Computed values

crystal; space group; case; theory; remark; result
Ba₂MnSi₃; Fmmm; -; DFT (PBEsol); -; computed energy gap 0.0 eV
Ca₂Ag₃GaAl₄; P4̄m2; -; DFT (r2SCAN); -; ρλ along the worst axis 18.3 ×10⁻¹⁶ Ω m²
Ti3As; I-4; -; DFT (r2SCAN); metallic, and in good metals electrons carry most of the heat; "bulk-to-shear modulus ratio 1.77; longitudinal speed of sound 6.66 km s⁻¹; vt 3.78 km s⁻¹; average sound velocity 4.20 km s⁻¹; characteristic Debye temperature Θ 493 K; minimum lattice thermal conductivity κ_min 1.2 W m-1 K-1"
BeCu₂SnTe₄; I4̄; -; DFT (r2SCAN); -; frequency of the lowest Γ-point optical mode (negative values denote imaginary frequencies) 59.70 cm-1
La₂Pd₄Pt₂Si; I4/mmm; -; DFT (r2SCAN); -; "ħω_p 2.46 eV; r.m.s. Fermi speed 3.39 ×10⁵ m/s; resistivity–mean free path product (ρλ) 32.6 ×10⁻¹⁶ Ω m²; minimum plasma frequency 2.10 eV; ωp,max 3.05 eV; ρλ product along the best axis 23.1 ×10⁻¹⁶ Ω m²"
Au2Ti2O5; C2/m; no spin; r2SCAN+U; -; cell volume per atom 13 Å^3/atom
Au₃SbS₃; R3c; calculated at 300 K; DFT (r2SCAN); -; "median free path of the heat carriers 18 nm; median velocity of the phonons responsible for heat conduction 1.1 km s⁻¹; median τph (heat carriers) 16 ps"
tetragonal YOF; P4/nmm; -; DFT (r2SCAN); -; "linear thermal expansion coefficient αa at 300 K 12.7 ×10⁻⁶ K⁻¹; coefficient of linear thermal expansion (CLTE) parallel to b at 300 K 12.7 ×10⁻⁶ K⁻¹; coefficient of thermal expansion (CTE) in the c direction at 300 K 13.8 ×10⁻⁶ K⁻¹"
FeAuBi3; P21/m; -; HISS; -; cell volume per atom 26 Å^3/atom
crystalline Hf₃MoN₄ on an amorphous HfO₂ substrate, with 7 interfacial O atoms per nm²; -; -; DFT (r2SCAN); a learned potential made the glass; electrode work function (WF) after interface cleavage 5.447 eV
SrAu2; Imma; -; DFT (r2SCAN); -; "phonon cutoff frequency 147 cm-1; mean vibrational frequency 81 cm-1; Debye temperature from the first moment of the phonon density of states 156 K; maximum phonon gap width Δω_max 0 cm-1; vibrational zero-point energy 15.1 meV atom⁻¹; specific heat cv at 298 K 0.153 J/(g K)"
Sr2MnHfSe5; Cmc21; -; r2SCAN+rVV10; -; magnetization M 0.0 μ_B/atom
YAuSnS3; Pnma; -; DFT (r2SCAN); -; "rms displacement of Y along the a axis at 298 K 0.105 angstrom; root-mean-square displacement of yttrium atoms along b at 298 K 0.091 angstrom; rms vibrational amplitude of yttrium in the c direction at 298 K 0.107 angstrom; rms displacement of Au along the a axis at 298 K 0.135 angstrom; root-mean-square displacement of gold atoms along b at 298 K 0.136 angstrom; rms vibrational amplitude of gold in the c direction at 298 K 0.105 angstrom"
Ga₅Al₇; C2/m; -; DFT (r2SCAN); -; cell volume per atom 17 Å^3/atom
Li₃AgGa₂Al₃; P6̄2m; -; DFT (PBEsol); -; near-Fermi-level density of states (DOS, window half-width ≈ 0.4 eV) 0.282 states/eV per atom
GeNb2O6; Cc; As on Ge's site, in the growth that favours it most; r2SCAN with HSE06 band edges; further charges may be stable; "energy of formation for net charge +1 with the electron chemical potential at the VBM -0.88 eV; energy of formation for net charge 0 with the electron chemical potential at the VBM 1.46 eV"